First-principles data

Sc3ZrRh4 (R-3m, No. 166); DFT (r2SCAN); unscreened plasma energy of the conduction electrons: 4.95 eV; lowest principal unscreened plasma frequency: 4.88 eV; first (lowest) plasmon energy: 11.13 eV; plasmonic quality factor −ε_1/ε_2 at 633 nm: 0.29; solar absorptance of an opaque sample: 44 %; T_vis of a 10 nm film: 42 %
ScMg2Zr (P4/mmm, No. 123); DFT (r2SCAN); unscreened plasma energy of the conduction electrons: 3.21 eV; first (lowest) plasmon energy: 12.89 eV; plasmonic quality factor −ε_1/ε_2 at 633 nm: 0.10; solar absorptance of an opaque sample: 41 %; T_vis of a 10 nm film: 20 %; spectral extent of optical hyperbolicity: 0.00 eV
Sc3Zr3FeSb2 (P-62m, No. 189); DFT (r2SCAN); unscreened plasma energy of the conduction electrons: 2.13 eV; lowest principal unscreened plasma frequency: 1.59 eV; first (lowest) plasmon energy: 15.87 eV; solar absorptance of an opaque sample: 49 %; T_vis of a 10 nm film: 32 %; spectral extent of optical hyperbolicity: 0.00 eV
La2RuIr3As4 (P-4m2); DFT (r2SCAN); unscreened plasma energy of the conduction electrons: 3.25 eV; lowest principal unscreened plasma frequency: 2.19 eV; first (lowest) plasmon energy: 17.77 eV; solar absorptance of an opaque sample: 50 %; T_vis of a 10 nm film: 28 %; spectral extent of optical hyperbolicity: 0.00 eV
ScZrAg2 (P4mm); DFT (r2SCAN); unscreened plasma energy of the conduction electrons: 3.52 eV; lowest principal unscreened plasma frequency: 3.35 eV; first (lowest) plasmon energy: 11.21 eV; plasmonic quality factor −ε_1/ε_2 at 633 nm: 0.01; solar absorptance of an opaque sample: 42 %; T_vis of a 10 nm film: 19 %
Zr2RhGa2 (C2/m, No. 12); DFT (r2SCAN); unscreened plasma energy of the conduction electrons: 3.12 eV; lowest principal unscreened plasma frequency: 2.15 eV; first (lowest) plasmon energy: 16.34 eV; plasmonic quality factor −ε_1/ε_2 at 633 nm: 0.07; solar absorptance of an opaque sample: 44 %; T_vis of a 10 nm film: 28 %
Pd5TlP (P4/mmm, No. 123); DFT (r2SCAN); unscreened plasma energy of the conduction electrons: 3.27 eV; lowest principal unscreened plasma frequency: 3.02 eV; plasmonic quality factor −ε_1/ε_2 at 633 nm: 0.24; solar absorptance of an opaque sample: 38 %; T_vis of a 10 nm film: 20 %; spectral extent of optical hyperbolicity: 0.00 eV
LaFeNi4 (P-6m2, No. 187); DFT (r2SCAN); unscreened plasma energy of the conduction electrons: 3.73 eV; lowest principal unscreened plasma frequency: 3.47 eV; first (lowest) plasmon energy: 12.04 eV; plasmonic quality factor −ε_1/ε_2 at 633 nm: 0.28; solar absorptance of an opaque sample: 37 %; T_vis of a 10 nm film: 20 %
NaSrAg2Te4 (I4mm, No. 107); r²SCAN+rVV10; unscreened plasma energy of the conduction electrons: 4.54 eV; lowest principal unscreened plasma frequency: 0.16 eV; first (lowest) plasmon energy: 2.14 eV; transparency bandwidth above the plasmon resonance: 0.00 eV; solar absorptance of an opaque sample: 50 %
Y3Ni2Al6 (Im-3m, No. 229); DFT (r2SCAN); unscreened plasma energy of the conduction electrons: 2.19 eV; first (lowest) plasmon energy: 15.01 eV; plasmonic quality factor −ε_1/ε_2 at 633 nm: 0.09; solar absorptance of an opaque sample: 42 %; T_vis of a 10 nm film: 21 %; mean imaginary dielectric constant ε₂ due to interband transitions at wavelengths of 800 to 2500 nm: 42
La3Al2 (P4/mbm, No. 127); DFT (r2SCAN); unscreened plasma energy of the conduction electrons: 2.85 eV; lowest principal unscreened plasma frequency: 2.15 eV; first (lowest) plasmon energy: 11.58 eV; plasmonic quality factor −ε_1/ε_2 at 633 nm: 0.34; solar absorptance of an opaque sample: 38 %; T_vis of a 10 nm film: 31 %
Sc3Mg4Pd4 (Immm); DFT (r2SCAN); unscreened plasma energy of the conduction electrons: 4.08 eV; lowest principal unscreened plasma frequency: 3.92 eV; first (lowest) plasmon energy: 10.39 eV; plasmonic quality factor −ε_1/ε_2 at 633 nm: 0.99; solar absorptance of an opaque sample: 31 %; T_vis of a 10 nm film: 41 %